Simulation summary

Task: estimate the r2SCAN result for tetragonal AuYSb₂ (P4/nmm).
Answer: bulk resistivity times mean free path along the axis where the product is largest 38.8 ×10⁻¹⁶ Ω m²

Q: What does PBEsol give for Pd6CuIn2 (C2/m)?
A: The mean distance d_avg of the 14 nearest atoms from the Cu site is 2.880 Å.